With r2SCAN+rVV10, we obtain for ScY3Rb4Te8 (space group R-3m) an occupied Te 5s band center relative to the valence band maximum of -10.13 eV, a tellurium 5p occupation number per atom of 4.9 and an occupied Te 5p band center relative to the valence band maximum of -1.76 eV.
With r2SCAN+rVV10, we obtain for AgAlBrCl3 (space group P1) an occupied Cl 3p band center relative to the valence band maximum of -2.53 eV.
With r2SCAN+U+rVV10, we obtain for RbCu2ZrCl8 (space group P-1) an occupied Cl 3p band center relative to the valence band maximum of -2.71 eV.
Calculations on InSrKAs2 (space group C2/m) with r2SCAN+rVV10 yield an occupied As 4s band center relative to the valence band maximum of -9.95 eV, an arsenic 4p occupation number per atom of 4.3 and an occupied As 4p band center relative to the valence band maximum of -1.63 eV.
Calculations on GaSAt (space group P2_1/c) with r2SCAN+rVV10 yield an occupied At 6p band center relative to the valence band maximum of -1.60 eV.
With r2SCAN+rVV10, we obtain for Ga2SbTe4Cl7 (space group P2_1/c) an occupied Sb 5p band center relative to the valence band maximum of -3.10 eV, a tellurium 5s occupation number per atom of 1.9, an occupied Te 5s band center relative to the valence band maximum of -10.93 eV, a tellurium 5p occupation number per atom of 3.9, an occupied Te 5p band center relative to the valence band maximum of -2.54 eV and a chlorine 3p occupation number per atom of 5.4.
With r2SCAN+rVV10, we obtain for RbNaThSe3 (space group P21/m) an occupied Se 4p band center relative to the valence band maximum of -1.28 eV.
Calculations on In2TlCsBr8 (space group I-4) with r2SCAN+rVV10 yield an occupied In 5s band center relative to the valence band maximum of -5.61 eV, an indium 5p occupation number per atom of 1.4, a bromine 4p occupation number per atom of 5.4 and an occupied Br 4p band center relative to the valence band maximum of -1.10 eV.
Calculations on SnRbS4 (space group P2_1/c) with r2SCAN+rVV10 yield an occupied S 3p band center relative to the valence band maximum of -2.71 eV.
Calculations on Ga2Te2BrCl (space group Cm) with r2SCAN+rVV10 yield an occupied Te 5p band center relative to the valence band maximum of -1.92 eV, a bromine 4p occupation number per atom of 5.3, an occupied Br 4p band center relative to the valence band maximum of -2.08 eV, a chlorine 3p occupation number per atom of 5.4 and an occupied Cl 3p band center relative to the valence band maximum of -2.64 eV.
Calculations on UIn3Y3Te8 (space group R-3m) with r2SCAN+rVV10 yield an occupied U 5f band center relative to the valence band maximum of -1.02 eV, a tellurium 5s occupation number per atom of 1.7, an occupied Te 5s band center relative to the valence band maximum of -11.14 eV, a tellurium 5p occupation number per atom of 4.5 and an occupied Te 5p band center relative to the valence band maximum of -2.69 eV.
With r2SCAN+rVV10, we obtain for AgTl2SbCl6 (space group P2_1/c) an occupied Sb 5s band center relative to the valence band maximum of -7.87 eV, an antimony 5p occupation number per atom of 1.9, a chlorine 3p occupation number per atom of 5.5 and an occupied Cl 3p band center relative to the valence band maximum of -3.22 eV.